{"compound": "CuAu-ordered Ga2AsP", "space_group": "P-4m2", "system": "As on Ga's site", "method": "r2SCAN with HSE06 band edges", "remark": "further charges may be stable", "ZPL position for electron capture by a center of charge +1 [eV]": 1.07, "relaxation energy for electron capture in charge state +1 [eV]": 0.20, "average phonon energy ⟨ħω⟩ for electron trapping at a defect of charge +1 [meV]": 30, "lower limit on the Huang–Rhys factor for electron capture by a center of charge +1": 6.5, "classical NMP barrier (e⁻ capture, initial charge state +1) [eV]": 0.97, "PL peak position for radiative electron capture by the +1 charge state [eV]": 0.87}
{"compound": "monoclinic Mg2CoRhGa3", "space_group": "Cm", "system": "superlattice period 1 + 1", "method": "LDA", "D(E) averaged from about 0.4 eV below to about 0.4 eV above EF [states/eV per atom]": 0.469}
{"compound": "orthorhombic Sr4MgSi2N6", "space_group": "Fddd", "method": "r2SCAN", "single-axis rms displacement u_rms (Sr, 298 K) [Å]": 0.088, "single-axis rms displacement u_rms (Mg, 298 K) [Å]": 0.082, "single-axis rms displacement u_rms (Si, 298 K) [Å]": 0.067, "single-axis rms displacement u_rms (N, 298 K) [Å]": 0.088}
{"compound": "CsK3AuCl3", "space_group": "Pm-3m", "system": "+1.5% biaxial strain in the (111) plane", "method": "HSE06", "calculated electronic band gap [eV]": 4.45}